First-principles data

Q: What does LAK give for ordered HgBeSe0.5Te1.5 [P3m1, #156]?
A: The enthalpy of formation is -0.12 eV/atom.

Task: estimate the r2SCAN+rVV10 result for C11H12N4S2 [P-1, #2].
Answer: avg. Bader vol. (C) 9.9 Å^3, avg. Bader vol. (H) 6.3 Å^3, avg. Bader vol. (N) 13.0 Å^3 and avg. Bader vol. (S) 26.9 Å^3

Q: What does r2SCAN+rVV10 with HSE06 band edges give for a film of cubic NaF (100) on rhombohedral NaLuS2 (0001)?
A: The valence-band edge of NaF above that of NaLuS2 is -4.05 eV and the conduction-band edge of NaF above that of NaLuS2 is 1.54 eV.

Task: estimate the r2SCAN+rVV10 result for C14H17BF2N4 [P-1].
Answer: effective electron mass along a direction 11° from [010] 3.8 m_0, electron effective mass along a direction 18° from [100] 6.6 m_0 and electron effective mass along an axis tilted 12 degrees from [111] 18 m_0

Q: What does DFT (r2SCAN) give for YBa3N3 [C2/m, #12] (remark: the magnetic order is undecided)?
A: The site magnetic moment (max.) is 0.05 μ_B, the μ0M is 0.01 T and the absolute DOS spin polarization at EF is 4 %.

Q: What does r2SCAN+rVV10 with HSE06 band edges give for an O substitutional on Sb in ZnSr2SbP [P2_1/m, #11]?
A: The zero-phonon line for electron capture in charge state +1 is 0.59 eV and the classical energy barrier to non-radiative electron capture by the defect in charge state +1 is 0.03 eV.

Q: What does DFT (r2SCAN) give for BaAgAu2Si [P4/mmm]?
A: The hyperbolic spectral bandwidth Δ(ħω) is 0.00 eV and the average imaginary part of the interband relative permittivity (800–2500 nm) is 7.0.

Q: What does PET-OMAD-S (machine-learned potential) give for Cu3Al [P63/mmc]?
A: The θD from elastic constants is 389.6 K.

Q: What does DFT (r2SCAN) give for AcOCl [P4/nmm, #129]?
A: The distance to the convex hull is 0.0 meV per atom, the cohesive energy Ec is 6.07 eV/atom, the D_calc is 7.14 g/cm³ and the ΔEf with SOC is -3.513 eV/atom.
As measured, it has a density of 7.23 g/cm³ (tetragonal).

Task: estimate the DFT (r2SCAN) result for ordered BaPd2Sn1.5Ge0.5 [P-4m2, #115].
Answer: hyperbolic spectral bandwidth Δ(ħω) 0.00 eV and average imaginary part of the interband relative permittivity (800–2500 nm) 39

Task: estimate the r2SCAN+rVV10 with HSE06 band edges result for an Al substitutional on Si in orthorhombic SiS2.
Answer: no. of unpaired e⁻ (charge 0) 1 and no. of unpaired e⁻ (charge -1) 0.00

Q: What does PET-OMAD-S (machine-learned potential) give for SrAgAl3Ga3 [P4mm] (-0.5% biaxial strain in the (100) plane)?
A: The volume is 19.9 A^3/atom.

Q: What does r2SCAN with HSE06 band edges give for P vacancy in SrCaZnP2 [Cmc21] (site 4a at 0 0.42 0.8, in the growth that favours it most) (remark: further charges may be stable)?
A: The formation energy (EF = Eg/2) is 1.03 eV.

Q: What does r2SCAN+U give for NpO3 [I4/mcm, #140]?
A: The magnitude of the Np spin magnetic moment with spin-orbit coupling is 0.88 μ_B.

Q: What does DFT (r2SCAN) give for IrRhCrW [Pmmm, #47]?
A: The relative change in magnetic moment per unit volumetric strain, (dM/M)/(dV/V) is 2.96 and the bulk modulus B is 282 GPa.

Task: estimate the DFT (LDA) result for beta-Mn-type Al2Mo3C (remark: doubtful: it includes the strain energy of another functional's geometry).
Answer: enthalpy of formation -0.20 eV/atom

Task: estimate the DFT (r2SCAN) result for AlMnSi [Pnma, #62].
Answer: highest polar LO phonon frequency 520 1/cm

Task: estimate the DFT (r2SCAN) result for AlCo2La2C [Immm, #71].
Answer: bulk modulus B0 87 GPa

Q: What does DFT (r2SCAN) give for Sn2CuCoHf2 [P3m1, #156]?
A: The Sn 5s orbital occupancy per atom is 1.3, the DOS-weighted average of E − EF over occupied Sn 5s states is -8.77 eV, the Sn 5p orbital occupancy per atom is 3.2 and the DOS-weighted average of E − EF over occupied Sn 5p states is -3.68 eV.

Task: estimate the DFT (r2SCAN) result for Nb3MgO8 [Cm, #8].
Answer: largest spin magnetic moment in an atom-centered sphere 0.17 μ_B

Task: estimate the r2SCAN + spin-orbit coupling result for p-type conduction in K3Nb3O12B2 [P31m, #157] (remark: The holes are so heavy that they may hop rather than move in bands, which the calculation assumes).
Answer: Seebeck coefficient α for a doping density of 1e+18/cm³ at 300 K 791 μV K⁻¹, Seebeck coefficient α for a doping density of 1e+19/cm³ at 300 K 593 μV K⁻¹, Seebeck coefficient α for a doping density of 1e+20/cm³ at 300 K 396 μV K⁻¹ and Seebeck coefficient α for a doping density of 1e+21/cm³ at 300 K 210 μV K⁻¹

Q: What does DFT (r2SCAN) give for PtNi7Co4 [P-1, #2]?
A: The elastic stiffness C44 is 99.2 GPa, the elastic stiffness C55 is 79.2 GPa, the elastic stiffness C66 is 128 GPa, the elastic stiffness C14 is 0.6 GPa, the elastic stiffness C15 is -35.6 GPa and the elastic stiffness C16 is 0.0 GPa.

Q: What does r2SCAN shifted to the HSE06 gap give for EuB2O4 [Pbcn, #60]?
A: The real part of the refractive index for E ∥ a at 589 nm is 1.78, the refractive index for 589 nm light polarised parallel to the b-axis is 1.77 and the RI at 589 nm (along c) is 1.76.

Q: What does PBEsol+D3(BJ) give for a Si substitutional on Al in AlGaInSb3 [Amm2, #38] (1 in 4)?
A: The DOS near EF (about ±0.4 eV) is 0.384 states/eV per atom.

Q: What does DFT (r2SCAN) give for GaPdRuMn [F-43m, #216]?
A: The plasma energy ħω_p is 3.29 eV, the r.m.s. Fermi speed is 3.16 ×10⁵ m/s and the interconnect figure of merit ρλ is 15.8 ×10⁻¹⁶ Ω m².

Q: What does DFT (r2SCAN) give for CsRbNpO4 [I4mm]?
A: The net magnetic moment μ is 0.00 μ_B/atom.

Task: estimate the r2SCAN+rVV10 with HSE06 band edges result for rhombohedral Pt3Te4 (0001) on top of tetragonal ZnSnAs2 (110) (remark: this method failed a lab check: a barrier's change between two metals on one substrate).
Answer: Schottky barrier height for electrons 0.34 eV and Schottky barrier height for holes 0.30 eV

Task: estimate the HSE06 + spin-orbit coupling result for holes in Ba5SrS6 [C2/m].
Answer: Seebeck coefficient α for a doping density of 1e+18/cm³ at 600 K 722 μV K⁻¹, Seebeck coefficient α for a doping density of 1e+19/cm³ at 600 K 524 μV K⁻¹, Seebeck coefficient α for a doping density of 1e+20/cm³ at 600 K 331 μV K⁻¹ and Seebeck coefficient α for a doping density of 1e+21/cm³ at 600 K 161 μV K⁻¹

Task: estimate the r2SCAN with HSE06 band edges result for interstitial O in Sc4Ba3O9 [R-3m, #166] (in the growth that favours it most) (remark: further charges may be stable).
Answer: E_f(q = 0, EF = E_VBM) 2.08 eV, E_f(q = -1, EF = E_VBM) 3.79 eV and E_f(q = -2, EF = E_VBM) 5.62 eV

Q: What does PBEsol on HSE06 bands + spin-orbit coupling give for ordered MgSe0.5Te0.5 [R-3m, #166]?
A: The directionally averaged electron mobility at 300 K is 176.9 cm²/Vs, the μe in the basal plane at 300 K is 178.3 cm²/Vs, the μe along c at 300 K is 174.1 cm²/Vs, the μh (300 K, directional average) is 60.84 cm²/Vs, the μh (⊥ c, 300 K) is 87.47 cm²/Vs and the μh along c at 300 K is 7.576 cm²/Vs.

Task: estimate the DFT (r2SCAN) result for BaGeSi [P2_13, #198].
Answer: distance to the convex hull 46 meV per atom, cohesive energy Ec 4.03 eV/atom and D_calc 4.94 g/cm³

Task: estimate the DFT (r2SCAN) result for GaMg3Ba2 [R-3m, #166].
Answer: electric field gradient Vzz at Ba -2.30 ×10²¹ V/m², electric field gradient asymmetry η at the barium nucleus 0.00, Ba quadrupolar coupling constant CQ (absolute value) 13.1 MHz, highest pure quadrupole resonance frequency of barium 6.56 MHz, electric field gradient Vzz at Mg -0.36 ×10²¹ V/m² and electric field gradient asymmetry η at the magnesium nucleus 0.33